LiBeN (P2<sub>1</sub>/c, monoclinic), interstitial H atom (H<sub>i</sub>)
functional: r2SCAN with HSE06 band edges
E(+/-) - E<sub>VBM</sub>: 2.37 eV
E<sub>CBM</sub> - E(+/-): 1.53 eV

Sr<sub>2</sub>InTaO<sub>6</sub> (C2/m, monoclinic), Co replacing Ta (Co<sub>Ta</sub>)
functional: r2SCAN with HSE06 band edges
E(3+/2+) - E<sub>VBM</sub>: 0.64 eV
E<sub>CBM</sub> - E(3+/2+): 5.09 eV
E(2+/+) - E<sub>VBM</sub>: 0.72 eV
E<sub>CBM</sub> - E(2+/+): 5.00 eV
E(+/0) - E<sub>VBM</sub>: 0.98 eV
donor ionization energy (+/0): 4.74 eV

Ti<sub>2</sub>O(PO<sub>4</sub>)<sub>2</sub> (P-1, triclinic), F replacing O (F<sub>O</sub>), on the 2i (0.25, 1.0, 0.11) site
functional: r2SCAN with HSE06 band edges
remark: further charges may be stable
E(+/0) - E<sub>VBM</sub>: 3.48 eV
donor ionization energy (+/0): 1.31 eV

BaYCuTe3 (Cmcm), Te vacancy, site 8f at 0 0.36 0.56
functional: r2SCAN+rVV10 with HSE06 band edges
remark: further charges may be stable
E(2+/0) - E<sub>VBM</sub>: 0.74 eV
E<sub>CBM</sub> - E(2+/0): 0.43 eV

IGZO (P2/m, monoclinic), N replacing O next to F replacing O (N<sub>O</sub>–F<sub>O</sub>), chemically ordered alloy
functional: PBE0
E(3+/+) - E<sub>VBM</sub>: 0.87 eV
E(+/0) - E<sub>VBM</sub>: 1.93 eV

ordered Mg<sub>0.5</sub>Zn<sub>0.5</sub>S (P-4m2, tetragonal), Li replacing Zn (Li<sub>Zn</sub>)
functional: DD-RSH-CAM
remark: further charges may be stable
E(+/-) - E<sub>VBM</sub>: 0.94 eV
E<sub>CBM</sub> - E(+/-): 3.78 eV

alpha-PbO2-type stannic oxide (Pbcn, orthorhombic), Sb replacing Sn (Sb<sub>Sn</sub>)
functional: HSE06
E(+/0) - E<sub>VBM</sub>: 3.11 eV
donor ionization energy (+/0): 0.02 eV
experiment: SnO2 (P42/mnm): defect level below the conduction band 35 meV (for Sb, donor)

TiGe2O6 (C2/c), Ge on Ti's site
functional: r2SCAN with HSE06 band edges
remark: further charges may be stable
E(+/0) - E<sub>VBM</sub>: 1.00 eV
donor ionization energy (+/0): 4.12 eV

BaMgBiF (P4/nmm), Co on Mg's site
functional: HSE06
acceptor ionization energy (0/-): 0.83 eV
E<sub>CBM</sub> - E(0/-): 0.67 eV

SrLaGaO4 (I4mm), Li on Sr's site
functional: r2SCAN with HSE06 band edges
acceptor ionization energy (0/-): 1.10 eV
E<sub>CBM</sub> - E(0/-): 3.69 eV

zinc(II) oxide, O vacancy next to In replacing Zn (V<sub>O</sub>–In<sub>Zn</sub>)
functional: r2SCAN
E(3+/+) - E<sub>VBM</sub>: -0.19 eV